DFT results

1. HfTiMnIn in P4mm: DFT-r2SCAN (remark: metallic, and in good metals electrons carry most of the heat) bulk over shear modulus 1.89, longitudinal sound speed 4.20 km/s, transverse sound speed 2.34 km/s, mean sound speed 2.60 km/s, Debye temperature 295 K, minimum lattice thermal conductivity 0.72 W/(m K)
2. V6RhCu in Pm-3: DFT-r2SCAN absorption of a small sphere in water (400 to 700 nm) 11 μm²/μm³, absorption of a small sphere in water (700 to 1350 nm) 2.6 μm²/μm³
3. ordered CaTe0.2Se0.8(110) slab in I4/m, outermost layer CaTe, subsurface CaSe, from the bulk band edges: DFT-HSE06 surface electron affinity 2.85 eV
4. B8P3As4Sb in Pm: DFT-PBEsol volume 13.3 Å³ per atom
5. CoFCl in P21/m: r2SCAN+rVV10 lowest optical phonon at the zone centre (negative if imaginary) 86.09 cm⁻¹
6. Ba3Au4Ge4 in Immm: DFT-r2SCAN nearest neighbours (Ge–Ge) 2.51 Å, nearest neighbours (Au–Ge) 2.62 Å, nearest neighbours (Ba–Au) 3.45 Å
7. SrMg6Zn6 in Immm: DFT-r2SCAN phonon energy below which half of the resistivity at 77 K lies 12 meV
8. Ba2LaWO6 in C2/m: r2SCAN+U elastic constant (C46) -6.1 GPa
9. Al2O3 in R-3c, Cr migration by the interstitial mechanism, corundum, charge +3, unpaired electrons: 3: DFT-r2SCAN (remark: 1 of the search's elastic bands or relaxations gave no result, which could hide a lower path) migration barrier (along [0 0 1]) 3.34 eV, upper bound on the migration barrier (in all three dimensions) 3.79 eV
10. WRh2 in Pnma: DFT-r2SCAN volume 14.3 Å³ per atom
11. TiNb3S6(10-11) slab in P6322, outermost layer S, subsurface S, Nb, S, S, Nb, S and Ti and, on the other side, outermost layer S, subsurface Nb, S, Nb, S, S, Nb, S and Ti: DFT-r2SCAN mean surface energy 1.48 J/m², mean tensile surface stress averaged over directions 1.2 N/m
12. Mg2Al3Sn in R-3m: DFT-r2SCAN mean Bader basin volume (Mg) 8.1 Å³, mean Bader basin volume (Al) 22.2 Å³, mean Bader basin volume (Sn) 40.1 Å³
13. NaBaLaCl6 in P3: DFT-PBEsol (remark: without LO-TO splitting) highest zone-center phonon frequency 227 cm⁻¹
14. TlCd2O2(BO3) in Pbam, (201) surface: DFT-r2SCAN surface ionization energy 5.85 eV
15. ordered Mg0.5Hg0.5S in Pna21: DFT-r2SCAN (remark: signs depend on the cell's orientation) piezoelectric stress coefficient (e15) -0.29 C/m², piezoelectric stress coefficient (e24) -0.26 C/m², piezoelectric stress coefficient (e31) -0.32 C/m², piezoelectric stress coefficient (e32) -0.31 C/m², piezoelectric stress coefficient (e33) 0.50 C/m²
16. Mg4Pd3In in P4/mmm: vdW-DF-C09 volume 17.1 Å³ per atom
17. Na2BiScO4 in P2/m: DFT-HSE06 calculated band gap 3.17 eV
18. MgPd2Au in P4/mmm: DFT-r2SCAN field gradient Vzz (Mg) -0.34 ×10²¹ V/m², field gradient's asymmetry (Mg) 0.00, quadrupole coupling size (Mg) 1.65 MHz, highest NQR line (Mg) 0.496 MHz, field gradient Vzz (Pd) -5.75 ×10²¹ V/m², field gradient's asymmetry (Pd) 0.33
19. TlAg2CrF8 in P2/m: DFT-HSE06 sizes of the largest moments within atomic spheres (Cr) 2.40 μB
20. CaAl2SiO6 in P21/c: DFT-r2SCAN distance to the next valence band 0.10 eV
21. HgSnS in P21/m: HSE06 + spin-orbit coupling undoped conductivity over relaxation time (best conducting, 300 K) 35 ×10¹⁸ per Ω m s, undoped conductivity over relaxation time (best conducting, 600 K) 46 ×10¹⁸ per Ω m s, undoped conductivity over relaxation time (best conducting, 900 K) 62 ×10¹⁸ per Ω m s, undoped conductivity over relaxation time (second, 300 K) 12 ×10¹⁸ per Ω m s, undoped conductivity over relaxation time (second, 600 K) 14 ×10¹⁸ per Ω m s, undoped conductivity over relaxation time (second, 900 K) 19 ×10¹⁸ per Ω m s
22. Ba2SeS in R-3m, Ba vacancy: r2SCAN+rVV10 with HSE06 band edges (remark: further charges may be stable) unpaired electrons (charge +4) 0.00, unpaired electrons (charge +2) 0.00, unpaired electrons (charge -1) 1, unpaired electrons (charge -2) 0.00
23. Ti2Se3 in P21/m: DFT-r2SCAN net magnetic moment 0.00 μB per atom
24. K2TlCl3 in Immm, (100) plane strained biaxially by +0.5%: DFT-PBEsol lowest optical phonon at the zone centre (negative if imaginary) 46.24 cm⁻¹
25. Ag8Li in P-3m1, -2.25% uniaxial strain along [0001], other dimensions held: DFT-r2SCAN calculated band gap 0.00 eV
26. KAsO3 in P212121: DFT-r2SCAN gap slope with pressure 37.7 meV/GPa, calculated gap slope with log volume -0.84 eV, calculated least direct gap slope with log volume -1.07 eV, hydrostatic bulk modulus 22.2 GPa
27. Tl3Ca2Cl7 in Cmmm: r2SCAN+rVV10 mean electron effective mass 0.78 electron masses
28. Ba3Zn4In2 in C2/m: DFT-r2SCAN field gradient Vzz (In) 7.58 ×10²¹ V/m², field gradient's asymmetry (In) 1, quadrupole coupling size (In) 142 MHz, highest NQR line (In) 21.6 MHz
29. Tl2Bi2US6 in C2/m: DFT-HSE06 calculated least direct gap 2.24 eV
30. La3ZnAl3Ge2 in P-62m: DFT-r2SCAN absorption of a small sphere in water (400 to 700 nm) 11 μm²/μm³, absorption of a small sphere in water (700 to 1350 nm) 3.2 μm²/μm³
31. Sr2NiO3Cl in P4/nmm: r2SCAN+U (remark: metallic, and in good metals electrons carry most of the heat) bulk over shear modulus 1.50, longitudinal sound speed 5.03 km/s, transverse sound speed 2.99 km/s, mean sound speed 3.31 km/s, Debye temperature 396 K, minimum lattice thermal conductivity 0.99 W/(m K)
32. NaTmS2(10-14) (R-3m) covered by ZnGeP2(110) (I-42d): r2SCAN+rVV10 work of separation 0.64 J/m², shortest distance across 2.37 Å, interface dipole 1.19 eV